| Crystal | Symmetry | Functional | Estimated energy of Ce³⁺'s lowest 4f-5d absorption [eV] |
|---|---|---|---|
| Cs2CaO2 | Ibam | r2SCAN+U ΔSCF, scaled to measurement | 1.97 |